Formula  Symmetry  Case  Method  Remark  Formation energy with Fermi level in mid gap [eV]
aluminum sulfide  I4₁/amd, #141  V_S, Wyck. 16h, x/a = 0, y/b = 0.01, z/c = 0.75, allowed chemical potentials that minimize the defect's E_f  r2SCAN with HSE06 band edges  -  0.60
beta-beryllium oxide  -  Ga_Be, under the most favorable growth conditions for the defect  r2SCAN with HSE06 band edges  -  2.12
BiSb3O9  P21/m  Cl on O's site, site 2e at 0.11 0.25 0.99, in equilibrium with the phases into which the crystal would decompose  r2SCAN with HSE06 band edges  further charges may be stable  1.42
brownmillerite In₂Sr₂O₅  -  V_Sr, under the most favorable growth conditions for the defect  r2SCAN with HSE06 band edges  further charges may be stable  2.34
Au₃SbS₃  R3c, #161  V_Au, under the most favorable growth conditions for the defect  r2SCAN with HSE06 band edges  -  0.48
MgZnSe2  Pmc21  F on Se's site, site 2b at 0.5 0.34 0.87, in the growth that favours it most  r2SCAN+rVV10 with HSE06 band edges  -  1.20
ZnMg₃S₄  P-43m, #215  Mgᵢ, under the most favorable growth conditions for the defect  r2SCAN with HSE06 band edges  further charges may be stable  1.46
AgBa₂Si₃  Fddd, #70  Ge_Si, Wyck. 32h, x/a = 0.11, y/b = 0.3, z/c = 0.88, allowed chemical potentials that minimize the defect's E_f  r2SCAN with HSE06 band edges  -  0.07
AlCdSbS  R3m, #160  Ni_Al, under the most favorable growth conditions for the defect  r2SCAN+rVV10 with HSE06 band edges  -  2.79
CaY2S4  Pnma  La on Ca's site, in the growth that favours it most  r2SCAN with HSE06 band edges  further charges may be stable  -1.16
CuBSeS  Cc  F on Se's site, in the growth that favours it most  r2SCAN with HSE06 band edges  -  2.19
CdMgTe₂  P-4m2, #115  Li_Cd, under the most favorable growth conditions for the defect  r2SCAN+rVV10 with HSE06 band edges  further charges may be stable  0.22